{"compound": "InGa5Sb6", "space_group": "P3m1", "system": "-2% biaxial strain in the (10-10) plane", "method": "DFT-PBEsol", "softest optical mode frequency at q = 0 (negative if unstable) [cm-1]": 23.80}
{"compound": "MnNi5", "space_group": "Cmmm, #65", "method": "PET-OMat-S (machine-learned potential)", "softest optical mode frequency at q = 0 (negative if unstable) [cm-1]": 181.7}
{"compound": "KTlS", "space_group": "P21/m, #11", "method": "DFT-PBEsol", "softest optical mode frequency at q = 0 (negative if unstable) [cm-1]": 46.03, "⟨ε∞⟩": 5.849, "static refractive index n(0) averaged over directions": 2.418}
{"compound": "MoPt2", "space_group": "Immm", "system": "-0.5% uniaxial strain along [100]", "method": "DFT-HSE06", "softest optical mode frequency at q = 0 (negative if unstable) [cm-1]": 112.6}